Calculated properties

Compound & Space group & Functional & Result \\
\hline
MoNi$_5$ & P$\bar{6}$2m, hexagonal & DFT-PBEsol & cell volume (6 atoms) 66.44 Å³ \\
WAl3 & Fmmm & DFT-PBEsol & cell volume V (Z = 4) 238.8 Å³ \\
samarium disulfide & P2$_1$/c, monoclinic & PET-OMat-S (machine-learned potential) & unit cell volume 256.1 Å³; number of formula units Z 4 \\
I$_4$InK$_3$ & I4/mmm, tetragonal & DFT-r2SCAN & cell volume 705.4 Å³; number of formula units Z 2 \\
AcS & Fm$\bar{3}$m, cubic & r2SCAN+rVV10 & unit cell volume (Z = 4) 224.2 Å³ \\
AlSbO4 & P3121 & PBE+D3 & conventional cell volume 264.4 Å³; number of formula units Z 3; volume per atom 14.69 Å³ \\
FeNi$_6$Ti & P4/mmm, tetragonal & DFT-r2SCAN & conventional cell volume (8 atoms) 89.04 Å³ \\
AlBGa$_2$Sb$_4$ & P3m1, trigonal & DFT-PBEsol & unit cell volume 207.0 Å³; number of formula units Z 1 \\